* zircon (ZrSiO4), (101) face, Zr-terminated, with 2 O beneath: r2SCAN meta-GGA position of filled surface states above the valence band edge 0.70 eV, surface LUMO depth below the bulk conduction band minimum 0.20 eV, average surface stress (fxx + fyy)/2 (positive in tension) 0.0 N/m